When monoclinic MgAu₂SnSe₃Te [Cm, no. 8] is calculated with LDA+U, the cell volume is 429.9 Å³ and the number of atoms in the cell is 16. When B2 VRu [Pm-3m] is calculated with DFT-r2SCAN, the cell volume V (Z = 1) is 26.90 Å³. When Sr2CoAuIn4 [Amm2] is calculated with WC, the unit cell volume (Z = 2) is 384.9 Å³ and the volume per atom is 24.06 Å³. When stannite-type Cu₂CdSnSe₄ is calculated with r2SCAN+rVV10, the unit cell volume is 386.9 Å³, the number of atoms in the cell is 16 and the volume per atom is 24.18 Å³. We ran r2SCAN+D3(BJ) on monoclinic Hf₄ZrS₈Te₂ [C2/m, no. 12] and found that its volume of the conventional unit cell (30 atoms) is 743.0 Å³ and its volume per atom is 24.77 Å³. We ran DFT-r2SCAN on orthorhombic Ti-Mo-Ir compound Ti₃MoIr₂ [Cmmm, no. 65] and found that its unit cell volume (Z = 2) is 180.2 Å³. When orthorhombic La₄Sn₂NF [Pmn2₁, no. 31] is calculated with DFT-r2SCAN, the conventional cell volume (16 atoms) is 463.2 Å³. When trigonal Ga₂Sb₄P₅As [P3m1, no. 156] is calculated with PET-OMAD-S (machine-learned potential), the conventional cell volume is 337.7 Å³ and the number of formula units Z is 1. We ran DFT-r2SCAN on tetragonal CaPt₂AuSi (calcium platinum gold silicide) [P4/nmm, no. 129] and found that its cell volume is 184.4 Å³ and its number of atoms in the cell is 10. When LaPdAs [P63/mmc] is calculated with DFT-PBEsol, the cell volume V is 129.9 Å³ and the number of formula units Z is 2. We ran DFT-r2SCAN on hexagonal ScHfMo₃C₅ (scandium hafnium molybdenum carbide) [P6₃mc, no. 186] and found that its volume of the unit cell (Z = 2) is 218.8 Å³ and its volume per atom is 10.94 Å³. We ran MS-PBEl on triclinic MgGa₂O₃Se [P1, no. 1] and found that its cell volume (Z = 1) is 110.5 Å³. We ran DFT-r2SCAN on triclinic TcP₄ (technetium phosphide) [P1̄, no. 2] and found that its conventional cell volume (10 atoms) is 159.4 Å³. We ran DFT-r2SCAN on orthorhombic InAl₄AsP₄ [Imm2, no. 44] and found that its unit cell volume is 437.1 Å³ and its number of formula units Z is 2. When orthorhombic Ag₃VF₈ (silver vanadium fluoride) [C222, no. 21] is calculated with DFT-r2SCAN, the unit-cell volume is 426.0 Å³, the number of atoms in the cell is 24 and the volume per atom is 17.75 Å³. We ran DFT-HSE06 on orthorhombic CdHg₃S₄ (cadmium mercury sulfide) [Amm2, no. 38] and found that its cell volume is 415.6 Å³, its number of formula units Z is 2 and its volume per atom is 25.97 Å³.